Computed values

r²SCAN+rVV10 with HSE06 band edges gives Pnma LaFeO3(100) on P-4m2 Ga2AsP(112) [zincblende (110)] a valence-band offset (LaFeO3 minus Ga2AsP) of -2.65 eV and a conduction-band offset (LaFeO3 minus Ga2AsP) of -0.75 eV.
r²SCAN+rVV10 with HSE06 band edges predicts that a film of monoclinic BiO2 (100) on monoclinic Y2MoO6 (100) has a valence-band offset (BiO2 minus Y2MoO6) of -0.45 eV and a conduction-band offset (BiO2 minus Y2MoO6) of -1.47 eV.
r²SCAN+rVV10 with HSE06 band edges predicts that Pm-3m ScF3(110) on Pm-3m BaSnO3(110), fit 2 has a valence-band offset (ScF3 minus BaSnO3) of -3.17 eV and a conduction-band offset (ScF3 minus BaSnO3) of 3.04 eV.
HSE06 predicts that F-43m CdS(100) on P-4m2 AlInAs2(001) [zincblende (100)], fit 4 (remark: not checked against measurements) has a valence-band offset (CdS minus AlInAs2) of -1.06 eV and a conduction-band offset (CdS minus AlInAs2) of -0.37 eV.
r²SCAN+rVV10 with HSE06 band edges predicts that a film of orthorhombic CaTiO3 (010) on cubic LaAlO3 (100), fit 3 has a valence-band offset (CaTiO3 minus LaAlO3) of 0.187 eV and a conduction-band offset (CaTiO3 minus LaAlO3) of -0.755 eV.
r²SCAN+rVV10 with HSE06 band edges gives a film of orthorhombic Mg2SiO4 (010) on rhombohedral Al2O3 (01-12) a valence-band offset (Mg2SiO4 minus Al2O3) of 0.390 eV and a conduction-band offset (Mg2SiO4 minus Al2O3) of -1.02 eV.
r²SCAN+rVV10 with HSE06 band edges gives P63/mmc BN(0001) on R3c Ag3AsS3(11-20) a valence-band offset (BN minus Ag3AsS3) of -1.61 eV and a conduction-band offset (BN minus Ag3AsS3) of 2.13 eV.
r²SCAN+rVV10 with HSE06 band edges gives a film of cubic ZrOS (110) on cubic ZnSe (110) a valence-band offset (ZrOS minus ZnSe) of -1.27 eV and a conduction-band offset (ZrOS minus ZnSe) of -0.132 eV.